First-principles data

Formula & Space group & Method & Remark & Heat of formation [eV atom⁻¹] \\
\hline
Ru3GaGe2 & P4/mmm & r2SCAN & - & -0.3 \\
V2Fe & Fddd & vdW-DF-cx & doubtful: it includes the strain energy of another functional's geometry & -0.1 \\
ordered Sc0.6Ga0.2Al0.2N & I4mm & HSE06 & - & -1.4 \\
Sc3Ni4Sn4 & Immm & r2SCAN & - & -0.4 \\